Computed values

formula & symmetry & system & theory & computed smallest direct gap [eV] \\
\hline
SrPdAs2O6 & R3m & - & DD-PBE0 & 2.459 \\
C$_2$H$_6$N$_{10}$O$_2$ & P$\bar{1}$, #2 & +2% (001) biaxial strain & B1WC & 4.738 \\
Ca$_5$SeS$_3$Te & Cm, #8 & - & HSE06 & 3.364 \\
Hf$_3$Zr$_2$S$_5$Se$_5$ & Cm, #8 & freestanding sheet, 1L & sX-LDA & 1.129 \\